DFT results

- K2ThSeS2 [C2/m], Nb on Th's site: HSE06 hybrid DFT transition level above valence band (+2/+1) 0.52 eV, transition level below conduction band (+2/+1) 3.14 eV, transition level above valence band (+1/0) 1.84 eV, transition level below conduction band (+1/0) 1.83 eV, transition level above valence band (0/-1) 2.56 eV, transition level below conduction band (0/-1) 1.10 eV
- CsSbF6 [R-3], F_i: HSE06 hybrid DFT transition level above valence band (+1/0) 1.32 eV, transition level below conduction band (+1/0) 6.53 eV, transition level above valence band (0/-1) 3.30 eV, transition level below conduction band (0/-1) 4.55 eV